Calculated properties

Q: What does r²SCAN+rVV10 give for Sr₃BiSe₄ (I4/mmm)?
A: The unscreened free-carrier plasma energy ħω_p is 4.13 eV, the lowest bare plasma energy over all polarisations is 0.14 eV, the lowest volume plasmon energy Ep is 2.15 eV, the energy width of the transparent range above the plasmon is 0.74 eV, the αs (opaque sample) is 49 % and the visible light transmittance of a 10 nm film is 96 %.

Task: estimate the r2SCAN meta-GGA result for ZnIn₄Ga₅ (C2).
Answer: unscreened free-carrier plasma energy ħω_p 6.85 eV, lowest bare plasma energy over all polarisations 6.34 eV, lowest volume plasmon energy Ep 12.42 eV, −Re(ε)/Im(ε) at a wavelength of 633 nm 1.8, αs (opaque sample) 13 % and visible light transmittance of a 10 nm film 11 %